formula & space group & system & method & remark & result & measured \\
\hline
Cu2HgSnTe4 & I-42m & Hg vacancy, in the growth that favours it most & r2SCAN+rVV10 with HSE06 band edges & further charges may be stable & defect formation energy at mid-gap 0.96 eV & - \\
PtNi8Si4B2 & I-42m, no. 121 & - & r²SCAN & - & zz component of the B electric-field-gradient tensor in its principal axis system 0.72 ×10²¹ V/m²; B quadrupolar asymmetry parameter ηQ 0.13; modulus of the boron nuclear quadrupole coupling e²Qq/h 0.711 MHz; position of the highest-frequency peak in the boron NQR spectrum 0.357 MHz & - \\
ZnMgTeSe & R3m, no. 160 & - & r2SCAN and r2SCAN+rVV10 & signs depend on the cell's orientation & Pockels coefficient r22 -1.95 pm/V; Pockels coefficient r33 1.88 pm/V; Pockels coefficient r13 -1.09 pm/V; Pockels coefficient r51 -0.82 pm/V & - \\
InPd & C2/m, no. 12 & interstitial hydrogen atom & r²SCAN & - & single-atom hydrogen binding energy in the host -0.42 eV; relaxation volume Ω_rel of an interstitial hydrogen atom 4.3 Å^3; net cell magnetic moment change ΔM for one added H atom 0.00 μ_B & - \\
IrRuBaB2 & I-4m2, no. 119 & - & r²SCAN & - & DOS at EF 0.52 per eV per atom & - \\
GaIn2Sc2N5 & R3m, no. 160 & P = 10 GPa & PBEsol & - & calculated Eg 1.7 eV & - \\
Ti2C & I41/amd & N substituting for C, 1 in 8 & PBEsol & - & mean density of states in a window of roughly ±0.4 eV centred on EF 0.534 states/eV per atom & - \\
half-Heusler PdYSb & - & germanium-for-antimony substitution, growth conditions most conducive to defect formation & r2SCAN with HSE06 band edges & - & defect formation energy at mid-gap 0.20 eV & - \\
Cs3SbO4 & Imm2, no. 44 & - & HSE06+BSE & - & binding energy E_bind of the lowest momentum-direct exciton 1.654 eV; optical gap (lowest bright exciton) 3.351 eV; refractive index at λ = 589 nm from the Bethe–Salpeter equation 1.813 & - \\
EuOHAt & Pnma, no. 62 & - & r²SCAN & - & distance between the nearest oxygen and hydrogen atoms 0.97 angstrom; distance between the nearest europium and oxygen atoms 2.44 angstrom; distance between the nearest hydrogen and astatine atoms 3.11 angstrom & - \\
Ti6O11 & C2/m, no. 12 & - & r²SCAN & - & modulus of rigidity 76 GPa; E-modulus 200 GPa & - \\
PtFeBr6 & C2/c, no. 15 & - & r2SCAN+U+rVV10 shifted to the HSE06 gap & - & long-wavelength index of refraction 2.41; high-frequency dielectric constant ε∞ 5.80; optical constant n at 589 nm 2.85; birefringence in the long-wavelength limit 0.039; Δn at 589 nm 0.085; direct absorption edge (α = 1 μm⁻¹) 2.05 eV & - \\
Pd2Co3V & P-62m, no. 189 & double counting: fixed, bands: pbesol, kelvin: 600 & PBEsol+DMFT at 600 K with a fixed double counting & - & magnetic-ion character at the poorer band edge in DMFT, set to 0 if gapless or if a wide band determines the gap 0.00 % & - \\
Ge3P4 & P-43m, no. 215 & - & HSE06 & - & calculated lowest direct bandgap 0.81 eV & - \\
Pb4CdSe2Te3 & R3m & - & r²SCAN & - & hole eff. mass (directional harmonic avg.) 0.607 m_e & - \\
MgSrS2O8 & P-3m1, no. 164 & - & DD-r2SCANH & - & calculated smallest valence-to-conduction band gap at the same k-point 10.27 eV & - \\
RuCrF6 & R-3, no. 148 & - & r2SCAN+U & - & electron eff. mass (ab plane) 24 m_e; me* along c 42 m_e & - \\
alpha-Al2S3 & P61 & - & HSE06 & - & calculated lowest direct bandgap 4.33 eV; calculated fundamental gap including spin–orbit effects 4.10 eV & band gap 4.1 eV (α, 300 K) \\
W2LaGe2C & P4/mmm, no. 123 & - & r²SCAN & - & reflectance at 450 nm 41 %; reflectance at 550 nm 53 %; reflectance at 633 nm 51 %; reflectance at 650 nm 51 % & - \\
Fm-3m PbSe(110) on Fm-3m K2Pt(110) & - & - & r2SCAN+rVV10 with HSE06 band edges & - & valence band step from K2Pt to PbSe 1.27 eV; conduction band step from K2Pt to PbSe -0.240 eV & - \\
LaMg2Ni & Cmcm & - & r²SCAN & - & ωp 3.2 eV; rms Fermi velocity √⟨v_F²⟩ 0.36 ×10⁶ m/s; ħω_ln 10 meV; Allen–Dynes root-mean-square phonon frequency ω2 14 meV; EPC constant λ × second moment of the phonon energy ⟨ω²⟩ 110 meV²; phonon energy at which the cumulative electron-phonon coupling λ(ω) reaches half its total 9.4 meV & - \\
TiRbBr3 (001) & P-1, no. 2 & RbBr termination above 2 Br, from the bulk band edges & HSE06 & - & E_vac − E_CBM 1.6 eV & - \\
RbBiS4C4N4 & P2_12_12, no. 18 & - & r²SCAN & signs depend on the cell's orientation & bare electronic contribution to r63 -1.49 pm/V; bare electronic contribution to r52 -1.62 pm/V; bare electronic contribution to r41 -1.14 pm/V & - \\
CaMg2Pd2Sn2 & R-3m & - & r²SCAN & - & Ca 3d projected DOS at the Fermi level (states/eV per Ca atom) 0.28; Pd 4d projected DOS at the Fermi level (states/eV per Pd atom) 0.33; Sn 5s projected DOS at the Fermi level (states/eV per Sn atom) 0.026; Sn 5p projected DOS at the Fermi level (states/eV per Sn atom) 0.88 & - \\
BaCaSn2O6 & Pmn21 & (100) surface, ending in O over O and 2 Sn, from the bulk band edges & HSE06 & - & valence band maximum below the vacuum level 6.9 eV & - \\
MoCrTlF6 & C2/c, no. 15 & - & r2SCAN+U & - & average Tl Bader charge 0.93 e; average Cr Bader charge 1.60 e; average Mo Bader charge 2.15 e; average F Bader charge -0.78 e & - \\
Pu2Cl8F & P-1, no. 2 & - & HSE06 & - & calculated Eg 1.9 eV & - \\
BiMg2O6P (010) & Cmcm, no. 63 & 2 O termination above P & r²SCAN & - & calculated Eg,surf 3.22 eV & - \\
CuY2RbS4 & Cmcm, no. 63 & evaluated at temperature T = 600 K & r²SCAN & - & force from third-order IFCs as % of that from second-order IFCs at classical thermal displacements 29; percent 4-phonon contribution to τ⁻¹ of heat-carrying phonons 18; percentage of κ_lat carried by phonon coherences 14 & - \\
La2AlSi3 & Imm2 & - & r²SCAN & - & ρλ along the worst axis 28.3 ×10⁻¹⁶ Ω m² & - \\
Nb2K4S11 & Pca2_1, no. 29 & - & r2SCAN+rVV10 shifted to the HSE06 gap & - & calculated absorption threshold measured from the band-gap energy 0.11 eV; direct absorption edge (α = 10 μm⁻¹) 2.84 eV; absorption coefficient at 589 nm from direct transitions 0.00 per μm; ideal solar cell efficiency η (thickness L = 0.5 μm, direct absorption) 14.3 % & - \\
TiZr2O6 & P4_2/mnm, no. 136 & - & r²SCAN & - & V/N 12 Å^3/atom & - \\